Computed values

MACE-MPA-0 (machine-learned potential) predicts that the Ti-Ag compound TiAg (Pm-3m, no. 221) has a volume of the conventional unit cell (Z = 1) of 35.55 Å³.

r2SCAN predicts that Hf2Rh3In2 (R-3m) has a volume of the conventional unit cell (hexagonal axes) of 389.6 Å³, a number of formula units Z of 3 and a volume per atom of 18.55 Å³.

SevenNet-0 (machine-learned potential) gives CrAl2S4 (chromium aluminum sulfide) (P-1, no. 2) (remark: doubtful) a volume of the conventional unit cell of 120.6 Å³ and a number of atoms in the cell of 7.

r2SCAN gives Li2MgZnAs2 (lithium magnesium zinc arsenide) (P-4m2, no. 115) a volume of the conventional unit cell of 110.2 Å³ and a number of formula units Z of 1.

r2SCAN gives Ta3Mn2 (P4/mmm) a volume of the conventional unit cell of 149.3 Å³ and a number of atoms in the cell of 10.

r2SCAN predicts that TaMn2Al5 (I4/mmm) has a volume of the conventional unit cell of 232.2 Å³ and a number of atoms in the cell of 16.

r2SCANh predicts that Li7N2Cl (Cmmm, no. 65) has a volume of the conventional unit cell (Z = 2) of 251.4 Å³.

LDA predicts that ordered ZnGa0.5Al0.5 (C2/m, no. 12) has a volume of the conventional unit cell of 119.3 Å³ and a number of atoms in the cell of 8.

MACE-MPA-0 (machine-learned potential) gives Co4IrSi10 (cobalt iridium silicide) (C2/m, no. 12) a volume of the conventional unit cell of 403.6 Å³ and a number of atoms in the cell of 30.

MACE-MPA-0 (machine-learned potential) gives Rb2AgTlF6 (rubidium silver thallium fluoride) (Fm-3m, no. 225) a volume of the conventional unit cell (Z = 4) of 793.1 Å³.

PBEsol gives Sr3Ag2Zn2As4 (strontium silver zinc arsenide) (P-3m1, no. 164) a volume of the conventional unit cell (11 atoms) of 257.3 Å³ and a volume per atom of 23.39 Å³.

PBE gives ZnMoTeO6 (P21212, no. 18) a volume of the conventional unit cell of 257.0 Å³, a number of atoms in the cell of 18 and a volume per atom of 14.28 Å³.